First-principles data

Compound; Symmetry; Theory; Result
AgAlTe2; I-42d; r2SCAN; "lattice thermal conductivity κa at 300 K from r2SCAN BTE calculations 1.67 W/(m K); b-axis lattice thermal conductivity at 300 K from the Boltzmann transport equation with r2SCAN 1.67 W/(m K); r2SCAN BTE lattice thermal conductivity along c at 300 K 1.57 W/(m K); r2SCAN BTE mean free path Λ50 at 50% thermal conductivity accumulation at 300 K 68.7 nm; isotope-pure κph at T = 300 K, averaged over directions (BTE, r2SCAN) 1.65 W/(m K); proportion of heat-carrying phonon scattering due to four-phonon interactions in an r2SCAN BTE calculation at 300 K 23.7 %"
Sn4In2NiSc2; Cmmm, no. 65; r2SCAN; "elastic constant C11 132 GPa; elastic constant C12 34.8 GPa; elastic constant C13 72.4 GPa; elastic constant C22 118 GPa; elastic constant C23 39.4 GPa; elastic constant C33 122 GPa"